Crystal  Symmetry  System  Method  Remark  Result
C40 TaSi2  P6422  Si migration by the interstitial mechanism, path: the easiest  r²SCAN on a learned potential's paths  -  Em 0.52 eV
Si  -  Sn migration by the interstitial mechanism, diamond-cubic, charge +2  DFT (r2SCAN)  -  E_mig for diffusion in three dimensions 1.32 eV
hcp cobalt  P63/mmc  migration of the O interstitial  DFT (r2SCAN)  In r2SCAN this host's supercell distorts by itself, as its close-packed layers shift by about 0.02 Å into pairs, which gains about 0.3 eV  migration energy for two-dimensional diffusion in the (0 0 1) plane 0.98 eV; Em (3D, upper bound) 0.98 eV
zinc-blende gallium(III) phosphide  -  migration of the Sb interstitial, q=-1  hybrid DFT (HSE06)  -  E_mig for diffusion in three dimensions 1.79 eV